compound & method & remark & result \\
\hline
film of P-4m2 InGaAs$_{2}$(100) [zincblende (110)] on F-43m CdSe(110) & r2SCAN+rVV10 with HSE06 band edges & not checked against measurements & valence band offset of InGaAs$_{2}$ with respect to CdSe 0.88 eV; conduction band offset of InGaAs$_{2}$ with respect to CdSe 0.05 eV \\
P213 ZrOS(100) on F-43m AlAs(100), fit 2 & r2SCAN+rVV10 with HSE06 band edges & - & valence band offset of ZrOS with respect to AlAs -1.72 eV; conduction band offset of ZrOS with respect to AlAs -0.218 eV \\
film of I4/mcm TlInTe$_{2}$(110) on P4/nmm Ba$_{2}$OTe(001) & r2SCAN+rVV10 with HSE06 band edges & - & valence band offset of TlInTe$_{2}$ with respect to Ba$_{2}$OTe 0.37 eV; conduction band offset of TlInTe$_{2}$ with respect to Ba$_{2}$OTe -1.13 eV \\
film of R-3m RbLaSe$_{2}$(0001) on Pnma BaSi$_{2}$O$_{5}$(100) & r2SCAN+rVV10 with HSE06 band edges & - & valence band offset of RbLaSe$_{2}$ with respect to BaSi$_{2}$O$_{5}$ 2.34 eV; conduction band offset of RbLaSe$_{2}$ with respect to BaSi$_{2}$O$_{5}$ -1.47 eV \\